First-principles data

Within r²SCAN+U, CrO12P3V2 in C2/c is found to have a unit cell volume (Z = 4) of 846.0 Å³ and a volume per atom of 11.75 Å³. Within DFT-LDA, SSe3SnZr in Cm is found to have a unit-cell volume (Z = 4) of 573.8 Å³. β-tetraphosphorus pentasulfide was studied in PET-OMat-S+D3(BJ) (machine-learned potential), where its unit cell volume (Z = 2) equals 396.9 Å³. Within r²SCAN+rVV10, As2GaIn in Pna21 is found to have a conventional cell volume of 402.1 Å³ and a number of formula units Z of 4. Within PET-OMAD-S (machine-learned potential), C4HfTa3 in I4/mmm is found to have a unit cell volume (16 atoms) of 179.3 Å³. silicon was studied in Tersoff (force field), where its conventional cell volume equals 160.3 Å³ and its number of atoms in the cell equals 8. Mg5Si3Sr2 in P4mm was studied in PET-MAD-S 1.6 (machine-learned potential), where its cell volume V equals 239.7 Å³ and its number of atoms in the cell equals 10. Cu4Sn4Th3 in Immm was studied in r2SCAN meta-GGA, where its unit cell volume (Z = 2) equals 484.4 Å³ and its volume per atom equals 22.02 Å³. CdMg2O3 in P4/nmm was studied in r2SCAN meta-GGA, where its unit cell volume (Z = 2) equals 129.9 Å³. Within DFT (PBEsol), AlGaO3 in R3c is found to have a unit-cell volume (hexagonal axes, 30 atoms) of 273.4 Å³. Within DFT (PBEsol), CoNb5Si2 in P-4m2 is found to have a unit cell volume of 122.2 Å³, a number of atoms in the cell of 8 and a volume per atom of 15.27 Å³. Within PET-OMAD-S (machine-learned potential), hexagonal cesium cadmium bromide is found to have a volume of the unit cell (10 atoms) of 336.6 Å³ and a volume per atom of 33.66 Å³. Within r2SCAN meta-GGA, Al4CON2 in I-42m is found to have a unit-cell volume (16 atoms) of 172.3 Å³ and a volume per atom of 10.77 Å³. Ta6C2N in P312 was studied in r2SCAN meta-GGA, where its conventional cell volume equals 122.4 Å³, its number of atoms in the cell equals 9 and its volume per atom equals 13.60 Å³. Within r²SCAN+rVV10, Ti5AlC3H in R3m is found to have a volume of the unit cell (hexagonal axes, Z = 3) of 349.8 Å³. Within HSE06 hybrid DFT, Au3CuSb4Sn4 in P-43m is found to have a cell volume V of 304.7 Å³ and a number of formula units Z of 1. Within r²SCAN+rVV10, CoAl31Bi16P16 in C2 is found to have a cell volume V (128 atoms) of 3233 Å³. Within TM, Al2SnTe in I-42d is found to have a volume of the conventional unit cell of 474.2 Å³, a number of atoms in the cell of 16 and a volume per atom of 29.64 Å³. Within PET-OMat-S (machine-learned potential), europium hexaboride in Pm-3m is found to have a unit-cell volume (7 atoms) of 71.99 Å³. AgCs3Te in P63/m was studied in DFT-LDA, where its unit cell volume equals 435.3 Å³ and its number of atoms in the cell equals 10. Within r2SCAN meta-GGA, Mg2PdZr in P4/mmm is found to have a unit-cell volume of 75.89 Å³ and a number of formula units Z of 1. Within EAM (force field), AlNi in R-3m (remark: doubtful: it relaxed to a cell whose proportions differ from the given one's by over 8%) is found to have a cell volume (hexagonal axes, Z = 3) of 82.86 Å³. Within PBE+D3(BJ), PtS4Ta in P2/m is found to have a unit cell volume (Z = 1) of 114.6 Å³. Ca4Ir2Zn3 in C2/m was studied in r2SCAN meta-GGA, where its volume of the conventional unit cell (18 atoms) equals 419.2 Å³.